DFT results

[GGA-PBE] Rh2VSi in I4/mmm: total spin moment = 1.09 μB/formula unit